DFT results

Crystal; Space group; System; Theory; Remark; Result
FePdAs6; C2/m; -; r²SCAN; -; "per-atom electron population of the occupied Fe(3d) states 7.0; occupied Fe 3d band centre relative to EF -1.81 eV; per-atom electron population of the occupied Pd(4d) states 9.0; occupied Pd 4d band centre relative to EF -4.59 eV; per-atom electron population of the occupied As(4s) states 1.7; occupied As 4s band centre relative to EF -11.34 eV"
BiRh2Sr5; I4/mcm, No. 140; -; r²SCAN; -; ρλ figure of merit along the worst transport axis 54.2 ×10⁻¹⁶ Ω m²
TiMgAg2Se4; I-4, No. 82; hole-type charge carriers; r2SCAN with spin–orbit coupling; The undoped crystal's own electrons and holes change the coefficient by 10 μV/K or more up to 10¹⁸ per cm³ at 900 K, and the second set's often at heavier doping and lower temperature too. Those values hang on the gap, and on giving electrons and holes the same relaxation time. r2SCAN usually makes a gap too narrow. HSE06 gives these bands a gap of 2.02 eV; "largest ratio of power factor to scattering time at 300 K 15 ×10¹⁰ W/(m K² s); largest ratio of power factor to scattering time at 600 K 29 ×10¹⁰ W/(m K² s); largest ratio of power factor to scattering time at 900 K 36 ×10¹⁰ W/(m K² s)"
C6H4ClIO; P21/c, No. 14; -; r2SCAN+rVV10; -; "density of states effective mass for electrons 4.1 m₀; effective conduction band density of states (300 K) 2.1e+20 cm^-3; energy difference between the first and second conduction bands 0.00 eV; mh 2.9 m₀; valence-band density-of-states effective mass 3.0 m₀; valence band effective density of states Nv at 300 K 1.3e+20 cm^-3"
BaS3; P21212, No. 18; hole-type charge carriers; r2SCAN with spin–orbit coupling; The undoped crystal's own electrons and holes change the coefficient by 10 μV/K or more up to 10¹⁸ per cm³ at 900 K, and the second set's often at heavier doping and lower temperature too. Those values hang on the gap, and on giving electrons and holes the same relaxation time. r2SCAN usually makes a gap too narrow. HSE06 gives these bands a gap of 1.98 eV; "S (300 K, doping 1e+18 cm⁻³) 666 μV K⁻¹; S (300 K, doping 1e+19 cm⁻³) 468 μV K⁻¹; S (300 K, doping 1e+20 cm⁻³) 272 μV K⁻¹; S (300 K, doping 1e+21 cm⁻³) 102 μV K⁻¹"
SnScO2; R-3m, No. 166; -; r²SCAN; -; atomic volume 14.9 Å3/atom
Al3Pd2Ca; P6/mmm, No. 191; -; r²SCAN; -; "ε′(633 nm) -5.2; Im(ε) at 633 nm 6.5"
P-3m1 La2O3(0001)/P63/m Ca5P3O12F(11-20) interface; -; -; r2SCAN+rVV10 with HSE06 band edges; -; "valence band offset Ev(La2O3) − Ev(Ca5P3O12F) 1.71 eV; conduction band offset Ec(La2O3) − Ec(Ca5P3O12F) -0.565 eV"
In2La4O; I4/mmm, No. 139; -; BLYP; -; theoretical band gap Eg 0.00 eV
LaCN2Cl; P21/m, No. 11; point defect V_N, site 2e at 0.57 0.25 0.84; r2SCAN with HSE06 band edges; -; "(+/0) donor level above the valence band 3.67 eV; (+/0) donor level below the conduction band 0.99 eV"
PdLiO2; P-1, No. 2; -; HSE06; -; "theoretical min. direct gap 1.66 eV; theoretical electronic band gap Eg with SOC included 1.30 eV"
AlZr3C2 MAX phase; P63/mmc, No. 194; -; HSE06 with spin–orbit coupling; -; "relaxation-time-normalized electrical conductivity of the undoped crystal at 300 K 260 ×10¹⁸ per Ω m s; relaxation-time-normalized electrical conductivity of the undoped crystal at 600 K 260 ×10¹⁸ per Ω m s; relaxation-time-normalized electrical conductivity of the undoped crystal at 900 K 270 ×10¹⁸ per Ω m s"
In2TeS4; I4/m; -; r2SCAN+rVV10; -; "maximum phonon frequency 359 1/cm; ⟨ωph⟩ 182 1/cm; Debye temperature from the mean phonon frequency 349 K; largest phonon DOS gap 25 1/cm; zero-point vibrational energy (ZPVE) 33.9 meV atom⁻¹; specific heat at constant volume at 298 K 0.332 J/g·K"
Zn2Re2O9; C2/m; (11-2) surface; r²SCAN; -; surface formation energy 0.21 J m⁻²
Cu2MgSiSeTe3; Cm, No. 8; +0.75% biaxial strain in the (001) plane; BLYP; -; atomic volume 28.9 Å3/atom
Fe3Co3Si2; R3m; -; r²SCAN; -; "mean on-site interatomic force constant (IFC) for Fe 219 N/m; mean on-site interatomic force constant (IFC) for Co 199 N/m; mean on-site interatomic force constant (IFC) for Si 170 N/m"
Au2AlBO4; I-4; -; vdW-DF2; -; atomic volume 12.2 Å3/atom
GaAgGeO4; I-4, No. 82; -; r²SCAN; -; "magnitude of the O quadrupole coupling constant 5.66 MHz; highest ν_NQR(O) 1.55 MHz"
Ba6As2PS; P21/c, No. 14; -; r2SCAN+rVV10; -; total magnetic moment per atom 0.10 μ_B/atom
InLiSi2O6; C2/c, No. 15; at 600 K; r²SCAN; -; "κL,a 3.1 W m-1 K-1; b-axis lattice thermal conductivity 3.3 W m-1 K-1; c-axis phonon thermal conductivity kph 5.8 W m-1 K-1"
Pd3ZrMg2; P4/mmm, No. 123; -; r²SCAN; -; "Fermi-level DOS projected onto Zr 4d orbitals (per eV per Zr atom) 1.09; Fermi-level DOS projected onto Pd 4d orbitals (per eV per Pd atom) 0.19"
Li2Ba2ThS5; C2/m; (100) surface, 12.0 Å film; HSE06; -; theoretical direct band gap 2.920 eV
ZnBa3O; Pm-3m, No. 221; -; LDA; -; average DOS within approximately ±0.2 eV of the Fermi level 1.035 states/eV per atom
AsS2; P21; As vacancy, site 2a at 0.27 0.28 0.94; r2SCAN+rVV10 with HSE06 band edges; From another starting structure this defect rearranged the whole cell, so a lower form exists, its energies are upper limits, and its levels may be wrong; FWHM at 300 K of the luminescence from electron capture by a centre of charge 0 0.42 eV